{"formula": "GdVO4", "sg": "I41/a", "xc": "DFT (r2SCAN)", "net spin moment [μ_B/atom]": 0.0}
{"formula": "fcc Ca", "sg": "Fm-3m", "xc": "revPBE+D3", "net spin moment [μ_B/atom]": 0.0}
{"formula": "BaLa2Se4", "sg": "I-42d", "xc": "r2SCAN+rVV10", "net spin moment [μ_B/atom]": 0.0}
{"formula": "Ni2Pt6B", "sg": "Fm-3m", "xc": "DFT (r2SCAN)", "net spin moment [μ_B/atom]": 0.0}